With r2SCAN meta-GGA, we obtain for the Mössbauer hyperfine parameters of 155Gd in rhombohedral GdOF a Gd isomer shift relative to the SmPd3 source of 0.56 mm/s, a gadolinium nuclear quadrupole coupling e²Qq of 1.08 mm/s, a V_zz at the Gd nucleus of 2.45 ×10²¹ V/m² and a η of the EFG at Gd of 0.00.

Calculations on the Mössbauer hyperfine parameters of 155Gd in Gd3SiI3 in I4_132 with r²SCAN+rVV10 yield a Gd isomer shift relative to the SmPd3 source of 0.55 mm/s.

Calculations on the Mössbauer hyperfine parameters of 155Gd in GdNiGa4 intermetallic in Cmcm with r2SCAN meta-GGA yield a Gd isomer shift relative to the SmPd3 source of 0.59 mm/s, a gadolinium nuclear quadrupole coupling e²Qq of 3.78 mm/s, a V_zz at the Gd nucleus of 8.60 ×10²¹ V/m² and a η of the EFG at Gd of 0.10.

Calculations on the Mössbauer hyperfine parameters of 155Gd in GdCu3O6H6Cl3 in P-3m1 with r2SCAN meta-GGA yield a Gd isomer shift relative to the SmPd3 source of 0.56 mm/s, a gadolinium nuclear quadrupole coupling e²Qq of 7.01 mm/s, a V_zz at the Gd nucleus of 15.9 ×10²¹ V/m² and a η of the EFG at Gd of 0.00.